Calculated properties

Formula  Symmetry  System  Functional  Remark  Result
Ge5C  P3m1, No. 156  -  r2SCAN meta-GGA  -  ρ_calc 5.401 g/cm3; mean NN distance 2.227 Å; lattice parameter along the a axis 3.780 Å; c-axis lattice parameter 9.320 Å; mean bond length between the C site and its 4 nearest neighbours 2.191 Å
Fr4TlBr5  I4  -  PET-MAD-S 1.6 (machine-learned potential)  without LO-TO splitting  highest Γ-point phonon frequency 82 cm-1
Ca5Pt4Au  P4/mmm, No. 123  (001) face, half a plane of Au termination above Ca  r2SCAN meta-GGA  -  change in distance of the outermost Au atoms from the slab midplane on relaxation -0.16 Å
BeAuVO4  I-4, No. 82  -  SevenNet-l3i5 (machine-learned potential)  without LO-TO splitting  highest Γ-point phonon frequency 807 cm-1